Computed values

Q: What does r2SCAN+SOC give for BiScO<sub>4</sub> (space group P2/c)?
A: The electronic band gap at the r2SCAN+SOC level is 1.60 eV.

Task: estimate the DFT (r2SCAN) result for Cs<sub>2</sub>SeTe<sub>2</sub> (space group Cmc2<sub>1</sub>).
Answer: electron band mass 0.43 m_0

Task: estimate the DFT (PBEsol) result for the La<sub>2</sub>Ni<sub>2</sub>Au(100) surface (space group Cmmm) (7.8 Å film).
Answer: vacuum work function 3.26 eV

Q: What does DFT (r2SCAN) give for Bi<sub>2</sub>InTaO<sub>7</sub> (space group Imma)?
A: The E_above_hull is 54 meV per atom, the E<sub>coh</sub> per atom is 5.15 eV atom⁻¹, the theoretical density is 9.05 g/cm3 and the formation energy per atom including spin-orbit coupling is -1.892 eV atom⁻¹.

Q: What does DFT (r2SCAN) give for Pt<sub>2</sub>Sn<sub>5</sub> (space group R-3m)?
A: The plasma frequency ω<sub>p</sub> is 4.98 eV, the root mean square (RMS) electron velocity on the Fermi surface is 7.94 ×10⁵ m/s, the λ × ρ<sub>0</sub> is 16.4 ×10⁻¹⁶ Ω m², the minimum unscreened plasma frequency is 4.80 eV, the maximum plasma frequency is 5.32 eV and the ρ × λ (best axis) is 14.9 ×10⁻¹⁶ Ω m².

Q: What does r2SCAN+U give for NaFe<sub>2</sub>(HPO<sub>4</sub>)(PO<sub>4</sub>) (space group P-1) (at 300 K)?
A: The cubic force at classical thermal amplitudes (% of harmonic) is 15, the four-phonon scattering as a percentage of all scattering of heat-carrying phonons is 22 and the Wigner coherence term as a percentage of total κ<sub>L</sub> is 34.

Task: estimate the r2SCAN+rVV10 result for KCu<sub>2</sub>NbSe<sub>4</sub> (space group Ama2).
Answer: enthalpy of formation -0.84 eV atom⁻¹

Q: What does r2SCAN+rVV10 with HSE06 band edges give for Cd on the In site in zinc-blende indium phosphide (in the growth that favours it most)?
A: The defect formation energy at the valence band maximum (q = 0) is 1.09 eV and the defect formation energy at the valence band maximum (q = -1) is 1.13 eV.

Task: estimate the r2SCAN+SOC result for mobile electrons in CaZnTi<sub>2</sub>O<sub>6</sub> (space group C2/c).
Answer: thermopower S with 1e+18 carriers/cm³ at 600 K -787 uV/K, thermopower S with 1e+19 carriers/cm³ at 600 K -589 uV/K, thermopower S with 1e+20 carriers/cm³ at 600 K -390 uV/K and thermopower S with 1e+21 carriers/cm³ at 600 K -188 uV/K

Task: estimate the DFT (r2SCAN) result for TiNiAg (space group I4mm).
Answer: average net Bader charge per Ti atom 1.43 e, average net Bader charge per Ni atom -0.76 e and average net Bader charge per Ag atom -0.66 e

Q: What does r2SCAN+rVV10 give for C<sub>14</sub>H<sub>18</sub>ClNO<sub>2</sub> (space group P-1)?
A: The splitting of the top two valence bands is 0.02 eV.

Task: estimate the DFT (r2SCAN) result for Hf3Ti2Sn3 (space group P63/mcm).
Answer: unscreened Drude ħω_p 2.29 eV, unscreened plasma energy (minimum over polarisation directions) 1.99 eV, energy of the lowest-lying plasmon 16.26 eV, solar absorptance α<sub>s</sub> (opaque) 48 %, visible light transmittance of a 10 nm film 21 % and spectral width of the hyperbolic regime 0.00 eV

Task: estimate the hybrid DFT (HSE06) result for Sr2PbHf6O16 (space group R-3).
Answer: calculated E<sub>g</sub>^dir 4.85 eV, calculated E<sub>g</sub>^SOC 4.74 eV, theoretical density 8.96 g/cm3 and E<sub>compound</sub> − E<sub>competing</sub> phases 7 meV per atom

Task: estimate the r2SCAN+U result for tavorite iron fluorosulfate (space group C2/c) (at 600 K).
Answer: cubic force at classical thermal amplitudes (% of harmonic) 20

Q: What does r2SCAN+rVV10 give for K<sub>2</sub>HfS<sub>3</sub> (space group Cmcm)?
A: The cohesive energy E<sub>c</sub> including the spin-orbit interaction is 4.61 eV atom⁻¹.

Q: What does DFT (r2SCAN) give for alpha-lithium uranyl phosphate (space group P-1)?
A: The mean atomic volume is 13.1 A^3/atom.

Q: What does r2SCAN+rVV10 give for Ga<sub>2</sub>Se<sub>2</sub>Te (space group R-3m) (+1% biaxial strain in the (0001) plane)?
A: The (0001) out-of-plane strain is -0.893 %.

Task: estimate the DFT (r2SCAN) result for CaPb<sub>2</sub>UO<sub>6</sub> (space group P2<sub>1</sub>/c).
Answer: highest longitudinal-optic (LO) polar mode frequency 649 cm⁻¹

Task: estimate the DFT (r2SCAN) result for BaAgAuIn (space group R3m).
Answer: number of electrons in occupied 5s states per In atom 1.5, In 5s-band center vs. E<sub>F</sub> (occupied states) -5.77 eV, number of electrons in occupied 5p states per In atom 2.8 and In 5p-band center vs. E<sub>F</sub> (occupied states) -2.36 eV

Q: What does DFT (r2SCAN) give for MnFe3B4 (space group Pm)?
A: The bulk elastic modulus is 216 GPa.

Q: What does DFT (r2SCAN) give for HoCuIn (space group P-62m)?
A: The electric field gradient V<sub>zz</sub> at In is -6.81 ×10²¹ V/m², the EFG asymmetry (In) is 0.13, the size of the In NMR quadrupolar coupling C<sub>Q</sub> is 127 MHz and the highest nuclear quadrupole resonance frequency of indium is 21.1 MHz.

Q: What does r2SCAN+rVV10 give for glassy Al<sub>26.5</sub>La<sub>10.2</sub>Sr<sub>4.1</sub>O<sub>59.2</sub> (remark: a learned potential made the glass)?
A: The harmonic lattice specific heat C<sub>V</sub> at 500 K is 0.628 kJ/(kg K) and the harmonic lattice specific heat C<sub>V</sub> at 600 K is 0.654 kJ/(kg K).

Task: estimate the M06 result for B<sub>7</sub>N<sub>3</sub>P<sub>3</sub>As (space group Imm2).
Answer: calculated direct gap E<sub>g</sub>,dir 2.239 eV

Task: estimate the r2SCAN+rVV10 result for the P-3m1 Ti<sub>2</sub>O (0001)/Pnma SrZnO<sub>2</sub> (001) interface (remark: this method failed a lab check: work of separation).
Answer: separation work 4.24 J/m2

Q: What does hybrid DFT (HSE06) give for Ti<sub>2</sub>Si<sub>5</sub>C<sub>7</sub> (space group R3m)?
A: The lowest zone-center optical phonon frequency (negative if imaginary) is 58.03 cm⁻¹.

Task: estimate the DFT (r2SCAN) result for SrMg3Ga (space group P21/m).
Answer: spectral width of the hyperbolic regime 0.00 eV and mean imaginary part of the interband dielectric function from 800 to 2500 nm 37

Task: estimate the r2SCAN+rVV10 result for C<sub>7</sub>H<sub>8</sub>BrNO<sub>2</sub>S (space group P2<sub>1</sub>/c).
Answer: size of the S NMR quadrupolar coupling C<sub>Q</sub> 6.89 MHz, highest nuclear quadrupole resonance frequency of sulfur 3.56 MHz, electric field gradient V<sub>zz</sub> at Br 73.4 ×10²¹ V/m², EFG asymmetry (Br) 0.07, size of the Br NMR quadrupolar coupling C<sub>Q</sub> 548 MHz and highest nuclear quadrupole resonance frequency of bromine 274 MHz

Q: What does DFT (r2SCAN) give for Au<sub>4</sub>ZrO<sub>4</sub> (space group C2/c)?
A: The enthalpy of formation is -1.10 eV atom⁻¹.

Task: estimate the r2SCAN+rVV10 result for glassy germanium-arsenic-tellurium (9 at.% Ge, 47 at.% As and 44 at.% Te) (remark: a learned potential made the glass).
Answer: mass per unit volume 5.23 g/cm3

Q: What does DFT (r2SCAN) give for Ti<sub>2</sub>Ni<sub>2</sub>Ga (space group P4<sub>2</sub>/mnm)?
A: The worst-axis ρ<sub>0λ</sub> is 26.6 ×10⁻¹⁶ Ω m².

Q: What does DFT (r2SCAN) give for Cu7O3 (space group R-3)?
A: The theoretical density is 6.61 g/cm3, the E<sub>compound</sub> − E<sub>competing</sub> phases is 58 meV per atom and the E<sub>coh</sub> per atom is 3.98 eV atom⁻¹.

Q: What does r2SCAN+U give for CuOsO<sub>3</sub> (space group C2/m)?
A: The bulk elastic modulus is 86 GPa.